Simulation summary

Calculations on a neutral vacant Ir site (next to 5 Al, 4 Cu, 2 Ir and 1 Mo) in monoclinic Al4 Cu3 Ir4 Mo1 [C2, no. 5] (36-atom supercell) with r²SCAN yield a near-Fermi-level density of states (DOS, window half-width ≈ 0.4 eV) of 0.474 states/eV per atom.
With HISS, we obtain for orthorhombic Ca1 Ir1 Mg4 [Pmma, no. 51] a near-Fermi-level density of states (DOS, window half-width ≈ 0.4 eV) of 0.402 states/eV per atom.
Calculations on a neutral Ag vacancy (site 1 of 3) in SrAg6Zn6 [C2/m] (26-atom cell) with AM05 yield a near-Fermi-level density of states (DOS, window half-width ≈ 0.4 eV) of 0.344 states/eV per atom.
Calculations on a substitutional Tl impurity at the In site in tetragonal In1 Rh3 [I4/mmm, no. 139] (substituted fraction x = 1/8) with GGA-PBEsol yield a near-Fermi-level density of states (DOS, window half-width ≈ 0.4 eV) of 1.046 states/eV per atom.